Calculated properties

Q: What does r2SCAN give for ScZrCoCu [F-43m]?
A: The energy above hull is 55 meV/atom, the cohesive energy is 4.82 eV/atom, the states at Fermi level is 0.59 per eV per atom, the unenhanced Sommerfeld coefficient is 5.60 mJ/(mol K²) and the density is 6.48 g/cm³.

Task: estimate the r2SCAN result for face-centered cubic nickel (Ni).
Answer: energy above hull 0.0 meV/atom, cohesive energy 4.65 eV/atom, states at Fermi level 1.18 per eV per atom, unenhanced Sommerfeld coefficient 2.78 mJ/(mol K²) and density 9.26 g/cm³
In experiments on it, the cohesive energy is 429.7 kJ/mol, or 4.454 eV per atom (fcc, heat of sublimation), the Sommerfeld coefficient is 7.28 mJ/(mol K²) (low temperature) and the density is 8.9 g/cm³ (fibre).